{"formula": "L10 PtPd", "xc": "HSE06", "unit cell volume (Z = 1) [Å³]": 30.19}
{"formula": "RbLiGa2S4", "sg": "I-4", "xc": "PET-OMAD-S (machine-learned potential)", "unit cell volume [Å³]": 372.8, "number of formula units Z": 2, "volume per atom [Å³]": 23.30}
{"formula": "trigonal Ga2Al4Sb3As3", "sg": "P3m1", "xc": "GAM", "unit cell volume (12 atoms) [Å³]": 330.6}
{"formula": "monoclinic VBiO5", "sg": "C2/c", "xc": "TM", "unit cell volume (Z = 4) [Å³]": 434.2, "volume per atom [Å³]": 15.51}
{"formula": "hexagonal YPb2", "sg": "P6/mmm", "xc": "r²SCAN", "unit cell volume (3 atoms) [Å³]": 89.04}
{"formula": "tetragonal ZrTi3NbN5", "sg": "I4mm", "xc": "LAK", "unit cell volume [Å³]": 213.1, "number of atoms in the cell": 20, "volume per atom [Å³]": 10.66}
{"formula": "rhombohedral MoV2C2", "sg": "R-3m", "xc": "TPSS", "unit cell volume (hexagonal axes, 15 atoms) [Å³]": 161.0}
{"formula": "tetragonal Ta4Nb5", "sg": "I4/mmm", "xc": "MACE-MPA-0 (machine-learned potential)", "unit cell volume [Å³]": 329.3, "number of formula units Z": 2}
{"formula": "orthorhombic TlReO4", "sg": "Pbcn", "xc": "r²SCAN+rVV10", "unit cell volume [Å³]": 441.4, "number of atoms in the cell": 24, "volume per atom [Å³]": 18.39}
{"formula": "monoclinic TaNb5C4", "sg": "C2/m", "xc": "r²SCAN+rVV10", "unit cell volume (20 atoms) [Å³]": 259.4, "volume per atom [Å³]": 12.97}
{"formula": "monoclinic HfTiV10", "sg": "C2/m", "xc": "PBEsol", "unit cell volume [Å³]": 334.3, "number of formula units Z": 2}
{"formula": "cubic Cr3Si", "sg": "Fm-3m", "xc": "PBEsol", "unit cell volume [Å³]": 179.6, "number of atoms in the cell": 16, "volume per atom [Å³]": 11.23}
{"formula": "C10H10O5Pb", "sg": "P-1", "xc": "r²SCAN+rVV10", "unit cell volume (52 atoms) [Å³]": 498.2, "volume per atom [Å³]": 9.580}
{"formula": "Na2PdCl4", "sg": "P21/c", "xc": "r²SCAN+rVV10", "unit cell volume [Å³]": 314.0, "number of atoms in the cell": 14}
{"formula": "tetragonal Ru3Ni3GeSi5", "sg": "P4mm", "xc": "r²SCAN", "unit cell volume (Z = 1) [Å³]": 149.8, "volume per atom [Å³]": 12.48}
{"formula": "orthorhombic TiV2Sn", "sg": "Ama2", "xc": "r²SCAN", "unit cell volume (Z = 4) [Å³]": 255.0}
{"formula": "tetragonal Mg2Si", "sg": "P4/nmm", "xc": "r²SCAN", "unit cell volume (Z = 2) [Å³]": 118.9}
{"formula": "orthorhombic FeCo3B4", "sg": "Pmm2", "xc": "LDA", "unit cell volume (Z = 1) [Å³]": 59.49}
{"formula": "hexagonal YAuGe", "sg": "P6_3/mmc", "xc": "PBE", "unit cell volume (Z = 2) [Å³]": 129.8}
{"formula": "trigonal Mg3Sn2B4", "sg": "P-3m1", "xc": "r²SCAN+rVV10", "unit cell volume (9 atoms) [Å³]": 129.2}
{"formula": "tetragonal TlBaGaTe5", "sg": "I4/mcm", "xc": "r²SCAN+rVV10", "unit cell volume [Å³]": 1069, "number of atoms in the cell": 32}
{"formula": "orthorhombic Ta2Al5Co", "sg": "Cmmm", "xc": "PBEsol", "remark": "not the ground state", "unit cell volume (Z = 2) [Å³]": 242.3}
{"formula": "monoclinic Pd4Au5", "sg": "C2/m", "xc": "r²SCAN", "unit cell volume (18 atoms) [Å³]": 293.6}
{"formula": "orthorhombic ZrTi2Ir2RhIn3", "sg": "Amm2", "xc": "HSE06", "unit cell volume (Z = 2) [Å³]": 312.8}